Calculated properties

* monoclinic MgV2S4 [C2/m, no. 12], on the lattice of MgV2Se4: PBEsol lowest q = 0 optical phonon frequency ν_opt (minus sign if imaginary) 121.9 cm-1